| crystal | symmetry | system | theory | remark | result |
|---|---|---|---|---|---|
| Na2Mn(SO4)2·2H2O | P21/c | - | r2SCAN+U | - | occupation n_3d per Mn atom 5.2; manganese 3d band centre (filled states only, valence band top at zero) -1.97 eV; occupation n_1s per H atom 0.4; hydrogen 1s band centre (filled states only, valence band top at zero) -8.16 eV; occupation n_3p per S atom 1.2; sulfur 3p band centre (filled states only, valence band top at zero) -7.05 eV |
| tetragonal YbIrIn5(001) slab | P4/mmm | outermost layer 2 In, subsurface Ir | r²SCAN | - | workfunction 3.95 eV |
| orthorhombic Sr3SnAs4 | Pnma | substitutional S on the As site, 4c (0.18, 0.25, 0.79) | r2SCAN+rVV10 with HSE06 band edges | further charges may be stable | no. of unpaired electrons for defect charge +1 0.00; no. of unpaired electrons for defect charge 0 1 |
| cubic V | Pm-3n | - | r²SCAN | - | d_NN(V–V) 2.38 angstrom |
| Tb2OSeF2 | P63/m | - | r²SCAN | - | 1D u_rms(Tb) at 298 K 0.068 angstrom; 1D u_rms(O) at 298 K 0.074 angstrom; 1D u_rms(Se) at 298 K 0.077 angstrom; 1D u_rms(F) at 298 K 0.088 angstrom |
| monoclinic PbNp2O8 | C2/m | - | r²SCAN | - | electron effective mass m* 27.00 mₑ |
| tetragonal SrPt2P2 | P4/nmm | - | r²SCAN | - | formation enthalpy -0.91 eV per atom |
| Ca5Mg4In4 | I4/m | - | r²SCAN | - | average Bader charge of Ca 1.26 e; average Bader charge of Mg 1.10 e; average Bader charge of In -2.68 e |
| Ti2VO4 | Fdd2 | - | r2SCAN+U | - | effective valence band density of states (300 K) 2e+20 cm⁻³; spacing between the uppermost valence band and the next one of like spin 0.00 eV; absolute energy difference between the majority- and minority-spin VBMs 0.10 eV |
| monoclinic LiAlSi2N4(010) slab | Pc | - | band alignment in G0W0 (on r2SCAN's bands) | - | G0W0 ionization potential of the most stable surface 7.45 eV; EA (G0W0, most stable surface) 0.62 eV |
| monoclinic RbClF4 | C2/c | - | r²SCAN | - | ΔE_hull 0.0 meV atom⁻¹; cohesive energy 2.47 eV per atom; density ρ 3.08 g/cm³ |
| orthorhombic ZnBeTe2 | Pmn2_1 | - | r2SCAN+rVV10 | - | root-mean-square displacement of tellurium atoms along a at 298 K 0.098 angstrom; √⟨u_b²⟩ of Te at 298 K 0.096 angstrom; u_rms of Te along c at 298 K 0.092 angstrom |
| orthorhombic ZnTa2O6(010) slab | - | outermost layer 2 O, subsurface Ta, from the bulk band edges | HSE06 | - | surface ionization potential 9.17 eV |
| orthorhombic YReB4 | Pbam | - | r²SCAN | - | calculated energy gap 0.00 eV |
| monoclinic Bi2ZnF8 | C2/m | - | r²SCAN | - | average Bader charge of Bi 2.29 e; average Bader charge of Zn 1.55 e; average Bader charge of F -0.77 e |
| monoclinic K3NbO(HF2)F5 | C2/c | - | r²SCAN | - | density ρ 2.88 g/cm³ |